Computed values

compound  space group  method  result
Mg(SCN)2  Pm  r2SCAN meta-GGA  volume of the conventional unit cell (7 atoms) 121.5 Å³; volume per atom 17.35 Å³
IrAuGe2  Pmn21, orthorhombic  SCAN  volume of the conventional unit cell 131.0 Å³; number of formula units Z 2; volume per atom 16.37 Å³
HfWN  Cm  DFT (PBEsol)  volume of the conventional unit cell (Z = 6) 239.1 Å³
LiAlSiS4  I-4, tetragonal  r2SCAN meta-GGA  volume of the conventional unit cell (Z = 2) 290.2 Å³; volume per atom 20.73 Å³